At the r²SCAN level, NbIrZn (P$\bar{6}$2m, No. 189) shows a unit-cell volume of 137.1 Å³, a number of formula units Z of 3 and a volume per atom of 15.23 Å³.
At the LDA level, CaLaCu$_2$Pb$_2$ (P$\bar{3}$m1, No. 164) shows a cell volume V of 136.6 Å³, a number of atoms in the cell of 6 and a volume per atom of 22.77 Å³.
According to r²SCAN, MnFeAu4Pd3 (P1) has a unit cell volume of 142.3 Å³ and a number of atoms in the cell of 9.
According to GGA-PBEsol, PbC$_2$SiO$_8$ (P3m1, No. 156) has a conventional cell volume of 203.3 Å³ and a number of atoms in the cell of 12.
According to r²SCAN, CsLiSe (P21/m) has a cell volume V of 234.5 Å³ and a number of formula units Z of 2.
At the GGA-PBEsol level, Y3AlN (Pm-3m) shows a volume of the conventional unit cell of 105.5 Å³ and a number of formula units Z of 1.
According to vdW-DF3-opt2, SrAgSb (P-6m2) has a unit-cell volume of 253.2 Å³, a number of atoms in the cell of 9 and a volume per atom of 28.13 Å³.
At the GGA-PBEsol level, KNbO3 (Pm-3m) shows a unit-cell volume (5 atoms) of 63.35 Å³ and a volume per atom of 12.67 Å³.
At the r²SCAN level, ZrRh36Sn23 (R3) shows a conventional cell volume (hexagonal axes) of 3208 Å³, a number of formula units Z of 3 and a volume per atom of 17.82 Å³.
According to r²SCAN, Sc$_8$CN$_3$ (R$\bar{3}$m, No. 166) has a unit cell volume (hexagonal axes, Z = 3) of 588.2 Å³.
According to r²SCAN, ScNi2 (Fd-3m) has a volume of the unit cell (Z = 8) of 321.1 Å³.
According to HSE06+D3, K$_2$PbO$_3$ (potassium metaplumbate) (Cmc2$_1$, No. 36) has a volume of the unit cell (24 atoms) of 424.3 Å³.
According to r2SCAN+D3(BJ)-ATM, In3GaSe6 (R3) has a volume of the unit cell (hexagonal axes) of 733.0 Å³ and a number of atoms in the cell of 30.
According to r²SCAN, Ta2Si (I4/mcm) has a unit cell volume (Z = 4) of 192.1 Å³.
At the SevenNet-0 (machine-learned potential) level, MoSn$_3$S$_5$Se$_3$ (Cm, No. 8) shows a conventional cell volume (24 atoms) of 601.9 Å³.
According to LAK, alpha-molybdenum diboride (P6/mmm, No. 191) has a conventional cell volume of 26.79 Å³ and a number of atoms in the cell of 3.
At the PET-OMat-S+D3(BJ) (machine-learned potential) level, HfZr3S8 (C2/m) shows a unit cell volume of 521.8 Å³ and a number of formula units Z of 2.
At the SevenNet-l3i5+D3(BJ) (machine-learned potential) level, HgGaAlTe$_2$SSe (P1, No. 1) shows a conventional cell volume of 195.8 Å³ and a number of formula units Z of 1.
According to r²SCAN, MgIrB (P6$_2$22, No. 180) has a volume of the conventional unit cell of 226.8 Å³ and a number of atoms in the cell of 18.
At the r2SCAN+SOC level, NbW$_2$Pd$_3$ (P4/mmm, No. 123) shows a unit-cell volume (Z = 1) of 92.47 Å³.
According to r2SCAN+rVV10, Bi$_5$S$_7$ (C2/m, No. 12) has a cell volume of 616.6 Å³ and a number of atoms in the cell of 24.
According to EAM (force field), Fe$_4$PdNi$_5$ (Pmmm, No. 47) has a conventional cell volume of 116.9 Å³ and a number of atoms in the cell of 10.
At the rVV10 level, Xe (xenon) (Im$\bar{3}$m, No. 229) shows a unit cell volume (2 atoms) of 110.3 Å³.
According to LAK, B2 cobalt monoaluminide (Pm$\bar{3}$m, No. 221) has a unit cell volume of 23.09 Å³ and a number of atoms in the cell of 2.
At the r²SCAN level, Zr$_5$W (C2/m, No. 12) shows a conventional cell volume of 262.6 Å³, a number of formula units Z of 2 and a volume per atom of 21.88 Å³.
At the GGA-PBE level, AgIn (C2/m, No. 12) shows a conventional cell volume of 85.73 Å³ and a number of formula units Z of 2.
At the r²SCAN level, NbP$_2$ (niobium diphosphide) (C2/m, No. 12) shows a cell volume V (12 atoms) of 193.1 Å³ and a volume per atom of 16.09 Å³.
According to GGA-PBEsol, Hf$_2$ZrN (Cmmm, No. 65) has a cell volume V of 137.6 Å³ and a number of formula units Z of 2.
According to r²SCAN, LaZnGa (P6$_3$/mmc, No. 194) has a volume of the unit cell (6 atoms) of 140.7 Å³.
At the r²SCAN level, Sr$_5$Si$_2$IF (I4/mcm, No. 140) shows a unit cell volume of 1175 Å³ and a number of atoms in the cell of 36.
According to r²SCAN, Sr2Cu2HfSe5 (C2/m) has a cell volume (Z = 2) of 468.1 Å³.
According to GGA-PBE, tetragonal scheelite bismuth vanadium tetraoxide has a cell volume V of 314.7 Å³ and a number of formula units Z of 4.